{"compound": "hexagonal AuTa2C", "space_group": "P63/mmc, hexagonal", "method": "r2SCAN", "second-order elastic constant C11 [GPa]": 346, "second-order elastic constant C12 [GPa]": 160, "second-order elastic constant C13 [GPa]": 177, "second-order elastic constant C33 [GPa]": 370, "second-order elastic constant C44 [GPa]": 88.1}
{"compound": "monoclinic Ag2Ba3Si2", "space_group": "C2/m, monoclinic", "method": "r2SCAN", "second-order elastic constant C44 [GPa]": 15.7, "second-order elastic constant C55 [GPa]": 17.2, "second-order elastic constant C66 [GPa]": 14.0, "second-order elastic constant C15 [GPa]": 4.3, "second-order elastic constant C25 [GPa]": 5.4, "second-order elastic constant C35 [GPa]": 8.2}
{"compound": "rhombohedral FeMg2BiO6", "space_group": "R3, rhombohedral", "method": "r2SCAN+U and HSE06", "second-order elastic constant C15 [GPa]": -6.6}
{"compound": "orthorhombic Al5Ag3La2", "space_group": "Ibam, orthorhombic", "method": "r2SCAN", "second-order elastic constant C11 [GPa]": 116, "second-order elastic constant C12 [GPa]": 67.2, "second-order elastic constant C13 [GPa]": 58.5, "second-order elastic constant C22 [GPa]": 125, "second-order elastic constant C23 [GPa]": 55.9, "second-order elastic constant C33 [GPa]": 125}
{"compound": "TiAg3Zn4", "space_group": "P4/mmm", "method": "r2SCAN", "second-order elastic constant C11 [GPa]": 168, "second-order elastic constant C12 [GPa]": 66.5, "second-order elastic constant C13 [GPa]": 96.2, "second-order elastic constant C33 [GPa]": 129, "second-order elastic constant C44 [GPa]": 67.1, "second-order elastic constant C66 [GPa]": 28.0}
{"compound": "C14 Laves phase Fe2Ta", "method": "r2SCAN", "second-order elastic constant C11 [GPa]": 349, "second-order elastic constant C12 [GPa]": 127, "second-order elastic constant C13 [GPa]": 104, "second-order elastic constant C33 [GPa]": 377, "second-order elastic constant C44 [GPa]": 83.9}
{"compound": "monoclinic CuCr3P4O16", "space_group": "Pm, monoclinic", "method": "r2SCAN+U", "second-order elastic constant C46 [GPa]": 4.1}
{"compound": "triclinic C20H14F4O4", "space_group": "P-1, triclinic", "method": "r2SCAN+rVV10", "second-order elastic constant C44 [GPa]": 21.3, "second-order elastic constant C55 [GPa]": 7.9, "second-order elastic constant C66 [GPa]": 2.0, "second-order elastic constant C14 [GPa]": -1.5, "second-order elastic constant C15 [GPa]": 0.0, "second-order elastic constant C16 [GPa]": 1.1}
{"compound": "orthorhombic ZnNa2S2", "space_group": "Ibam, orthorhombic", "method": "r2SCAN", "second-order elastic constant C44 [GPa]": 15.7, "second-order elastic constant C55 [GPa]": 19.3, "second-order elastic constant C66 [GPa]": 17.8}
{"compound": "monoclinic Cu3Pd7", "space_group": "C2/m, monoclinic", "method": "r2SCAN", "second-order elastic constant C46 [GPa]": 3.3}
{"compound": "orthorhombic Cr3YBa2O7", "space_group": "Pmmm, orthorhombic", "method": "r2SCAN+U", "second-order elastic constant C11 [GPa]": 288, "second-order elastic constant C12 [GPa]": 105, "second-order elastic constant C13 [GPa]": 62.7, "second-order elastic constant C22 [GPa]": 315, "second-order elastic constant C23 [GPa]": 62.4, "second-order elastic constant C33 [GPa]": 233}
{"compound": "monoclinic PtPd4W", "space_group": "P2/m, monoclinic", "method": "r2SCAN", "second-order elastic constant C11 [GPa]": 367, "second-order elastic constant C12 [GPa]": 167, "second-order elastic constant C13 [GPa]": 142, "second-order elastic constant C22 [GPa]": 373, "second-order elastic constant C23 [GPa]": 134, "second-order elastic constant C33 [GPa]": 384}
{"compound": "hexagonal Sn4Pd6Sr", "space_group": "P-6m2, hexagonal", "method": "r2SCAN", "second-order elastic constant C11 [GPa]": 148, "second-order elastic constant C12 [GPa]": 111, "second-order elastic constant C13 [GPa]": 92.3, "second-order elastic constant C33 [GPa]": 140, "second-order elastic constant C44 [GPa]": 28.5}
{"compound": "wurtzite BAs", "space_group": "P63mc, hexagonal", "method": "r2SCAN", "second-order elastic constant C11 [GPa]": 345, "second-order elastic constant C12 [GPa]": 53.9, "second-order elastic constant C13 [GPa]": 21.3, "second-order elastic constant C33 [GPa]": 389, "second-order elastic constant C44 [GPa]": 116}
{"compound": "orthorhombic In2ZnPt2PdZr3", "space_group": "Amm2, orthorhombic", "method": "r2SCAN", "second-order elastic constant C11 [GPa]": 183, "second-order elastic constant C12 [GPa]": 105, "second-order elastic constant C13 [GPa]": 118, "second-order elastic constant C22 [GPa]": 235, "second-order elastic constant C23 [GPa]": 106, "second-order elastic constant C33 [GPa]": 241}
{"compound": "trigonal Al12Cu7La2", "space_group": "P-3, trigonal", "method": "r2SCAN", "second-order elastic constant C15 [GPa]": 8.8}
{"compound": "CoIrF6", "space_group": "R-3", "method": "r2SCAN+U", "second-order elastic constant C15 [GPa]": 0.2}
{"compound": "monoclinic SnSbTeSe2", "space_group": "P21/m, monoclinic", "method": "r2SCAN+rVV10", "second-order elastic constant C46 [GPa]": 1.1}
{"compound": "GdNi2Si2", "space_group": "I4/mmm", "method": "r2SCAN", "second-order elastic constant C11 [GPa]": 246, "second-order elastic constant C12 [GPa]": 71.2, "second-order elastic constant C13 [GPa]": 106, "second-order elastic constant C33 [GPa]": 219, "second-order elastic constant C44 [GPa]": 91.7, "second-order elastic constant C66 [GPa]": 59.2}
{"compound": "triclinic C12H22CdCl2N4S2", "space_group": "P-1, triclinic", "method": "r2SCAN+rVV10", "second-order elastic constant C24 [GPa]": 7.7, "second-order elastic constant C25 [GPa]": -2.0, "second-order elastic constant C26 [GPa]": -2.1, "second-order elastic constant C34 [GPa]": 5.0, "second-order elastic constant C35 [GPa]": -3.5, "second-order elastic constant C36 [GPa]": -1.2}
{"compound": "orthorhombic MnNb3", "space_group": "Immm, orthorhombic", "method": "r2SCAN", "second-order elastic constant C11 [GPa]": 185, "second-order elastic constant C12 [GPa]": 88.3, "second-order elastic constant C13 [GPa]": 77.6, "second-order elastic constant C22 [GPa]": 214, "second-order elastic constant C23 [GPa]": 102, "second-order elastic constant C33 [GPa]": 205}
{"compound": "Y6AsTe2Se3", "space_group": "C2/m", "method": "r2SCAN+rVV10", "second-order elastic constant C46 [GPa]": 23.9}
{"compound": "monoclinic Bi4As3Te", "space_group": "Pm, monoclinic", "method": "r2SCAN+rVV10", "second-order elastic constant C44 [GPa]": 24.4, "second-order elastic constant C55 [GPa]": 27.7, "second-order elastic constant C66 [GPa]": 15.6, "second-order elastic constant C15 [GPa]": -9.2, "second-order elastic constant C25 [GPa]": 22.0, "second-order elastic constant C35 [GPa]": -1.0}
{"compound": "orthorhombic Cu2NiZr3", "space_group": "Cmmm, orthorhombic", "method": "r2SCAN", "second-order elastic constant C44 [GPa]": 38.1, "second-order elastic constant C55 [GPa]": 43.7}